First-principles data

tetragonal ordered TlBr0.5Cl0.5 [P4/mmm, #123] by r2SCAN+rVV10 → electrons per atom (filled shells, Tl 6s) 1.9, band centre from the valence band top (filled shells, Tl 6s) -3.90 eV, electrons per atom (filled shells, Tl 6p) 0.8, electrons per atom (filled shells, Br 4p) 5.3, band centre from the valence band top (filled shells, Br 4p) -2.26 eV, electrons per atom (filled shells, Cl 3p) 5.5
tetragonal YPd5Ag2 [I4/mmm, #139] by DFT-r2SCAN → electrons per atom (filled shells, Y 4d) 1.9, band centre from the Fermi level (filled shells, Y 4d) -2.77 eV, electrons per atom (filled shells, Pd 4d) 9.4, band centre from the Fermi level (filled shells, Pd 4d) -2.30 eV, electrons per atom (filled shells, Ag 4d) 9.8, band centre from the Fermi level (filled shells, Ag 4d) -4.29 eV